{"formula": "NaAlSiS4", "sg": "I-4", "xc": "HSE06", "computed band gap [eV]": 5.2}
{"formula": "NpFeRb₂O₆", "sg": "Fm3̄m", "xc": "r2SCAN+U", "computed band gap [eV]": 1.1}
{"formula": "ZrHfN", "sg": "P3m1", "xc": "HSE06", "computed band gap [eV]": 0.0}
{"formula": "In₂Pd₆B", "sg": "Fm3̄m", "xc": "r2SCAN", "computed band gap [eV]": 0.0}
{"formula": "Ir7Sn", "sg": "Fm-3m", "case": "+0.8% uniaxial strain along [110]", "xc": "HSE06", "computed band gap [eV]": 0.0}
{"formula": "K6AgF12", "sg": "R-3", "xc": "HSE06", "computed band gap [eV]": 2.3}
{"formula": "Ga₂In₂S₃Se", "sg": "R3m", "case": "under biaxial strain of +2% in the (0001) plane", "xc": "rev-vdW-DF2", "computed band gap [eV]": 0.4}
{"formula": "LiGeS₂", "sg": "P1̄", "xc": "r2SCAN", "computed band gap [eV]": 2.4}